Compound, Space group, Case, Functional, Remark, Result
Y5Si3/GaN(000-1) interface, -, -, r2SCAN with HSE06 band edges, this method failed its lab check, electron barrier 1.07 eV; hole barrier 2.08 eV
Ni5 Si1(010) slab, Cmmm, 20.4 Å thin film, HSE06, doubtful: it includes the strain energy of another functional's geometry, surface energy 2.48 J/m²
Mg1 O6 Ti1 Tm2, P21/c, -, r²SCAN, -, bulk modulus 185 GPa
Mn1 O6 Pt1 Sr1, P312, 300 K, r²SCAN, -, frequency below which heat is carried in 100 nm grains (50%) 74 cm-1; frequency below which heat is carried in 100 nm grains (90%) 204 cm-1
As2 Co2 O8 Sr1, P-1, -, r2SCAN+U, -, "rms displacement at 298 K (As, a) 0.070 Å; rms displacement at 298 K (As, b) 0.084 Å; rms displacement at 298 K (As, c) 0.078 Å; rms displacement at 298 K (O, a) 0.101 Å; rms displacement at 298 K (O, b) 0.108 Å; rms displacement at 298 K (O, c) 0.099 Å"
"crystalline Zr3YN4/amorphous Al2O3 interface, with 7 interfacial O atoms per nm²", -, -, r2SCAN with HSE06 band edges, a learned potential made the glass; doubtful, hole barrier 3.201 eV
ordered Ba0.8Ca0.2Se, R-3m, -, r2SCAN+rVV10, -, mean Bader basin volume (Ba) 28.0 Å³; mean Bader basin volume (Ca) 15.1 Å³; mean Bader basin volume (Se) 42.3 Å³
LiNbF6, R-3, -, r²SCAN, -, hole mass (in the ab plane) 15 m_e; hole mass (along c) 12 m_e